DFT results

formula; space group; functional; sizes of spin moments (with spin-orbit coupling, Mn) [μB]
PbMnH2Cl8; C2/m; r2SCAN+U+rVV10; 3.11